Computed values

Formula; Symmetry; Theory; Result
Au4In7Bi; #38; DFT (r2SCAN); "cell volume V 588.0 Å³; number of atoms in the cell 24"
In4(P2S6)3; #14; DFT (r2SCAN); "cell volume V 1324 Å³; number of formula units Z 2"
LaPtSbO6; P312; MACE-MPA-0+D3(BJ) (machine-learned potential); cell volume V (Z = 1) 126.0 Å³
NaCl-type strontium telluride; -; vdW-DF2; "cell volume V (8 atoms) 321.0 Å³; volume per atom 40.12 Å³"
antimony trisulfide (Sb2S3); #11; r2SCAN+D4; cell volume V (Z = 2) 252.7 Å³
Cd2Zn2TeS3; #8; hybrid DFT (HSE06); "cell volume V 395.5 Å³; number of atoms in the cell 16; volume per atom 24.72 Å³"
Cs3NbO4; Imm2; DFT (PBEsol); "cell volume V 408.1 Å³; number of formula units Z 2"
GeSi2N4; #6; GFN1-xTB (tight binding); cell volume V (Z = 2) 165.1 Å³
MoNiCu; #107; OFR2; "cell volume V 74.10 Å³; number of atoms in the cell 6"
Sc5Ni3; #62; DFT (r2SCAN); cell volume V (32 atoms) 576.3 Å³
MgZr; #123; DFT (r2SCAN); "cell volume V 44.84 Å³; number of formula units Z 1; volume per atom 22.42 Å³"
HfTi2Cr2N5; #160; DFT (PBEsol); "cell volume V (hexagonal axes, 30 atoms) 281.0 Å³; volume per atom 9.367 Å³"
RhNb3S6; #182; DFT (LDA); "cell volume V 328.4 Å³; number of atoms in the cell 20; volume per atom 16.42 Å³"
Nb2Ni; P4/nmm; vdW-DF3-opt2; "cell volume V 92.38 Å³; number of atoms in the cell 6"
Ga3BP3Sb; #38; rev-vdW-DF2; "cell volume V 319.4 Å³; number of atoms in the cell 16; volume per atom 19.96 Å³"
Cs2CrH5; #123; r2SCAN+rVV10; cell volume V (8 atoms) 162.8 Å³
Pt2Zn4AlSi; #187; PET-OMAD-S (machine-learned potential); cell volume V (Z = 1) 120.7 Å³
WPt2Cd; #123; HISS; "cell volume V 63.67 Å³; number of atoms in the cell 4"
barium indate (Ba2In2O5); #12; DFT (r2SCAN); "cell volume V 309.0 Å³; number of atoms in the cell 18"
PtNiCu2Al4; #47; DFT (r2SCAN); "cell volume V 104.7 Å³; number of formula units Z 1"
CsO3Br; #160; DFT (PBEsol); cell volume V (hexagonal axes, Z = 3) 296.0 Å³
ScNbO4; Pmc21; MACE-MPA-0 (machine-learned potential); "cell volume V 137.4 Å³; number of atoms in the cell 12; volume per atom 11.45 Å³"
MgZn2-type ErRe2; -; DFT (r2SCAN); cell volume V (12 atoms) 218.6 Å³
Sr2ZrPbO6; #25; DFT (PBEsol); cell volume V (10 atoms) 146.8 Å³
Au3Si; Pmmm; DFT (r2SCAN); cell volume V (Z = 1) 68.64 Å³
BaCa2Sn; Cmcm; hybrid DFT (HSE06); cell volume V (16 atoms) 650.6 Å³
TiRuO4; Cmmm; DFT (PBE); cell volume V (Z = 2) 129.5 Å³
NaReSiO6; P-1; DFT (r2SCAN); cell volume V (Z = 8) 1065 Å³
La2Co3IrP4; #115; DFT (r2SCAN); "cell volume V 155.2 Å³; number of atoms in the cell 10"
Ru3Ir; P63/mmc; MS2; "cell volume V (Z = 2) 108.5 Å³; volume per atom 13.56 Å³"
B2 MgLa; Pm-3m; WC; "cell volume V (2 atoms) 59.79 Å³; volume per atom 29.90 Å³"
ScPdSn; #216; DFT (PBEsol); cell volume V (Z = 4) 252.8 Å³